Calculated properties

Within r²SCAN, LiTaO3 (space group R3m) is found to have a formation enthalpy of -2.84 eV/atom. Measurements on LiTaO3 (hexagonal, R3c) find a formation enthalpy of -1419.2 kJ/mol (298 K).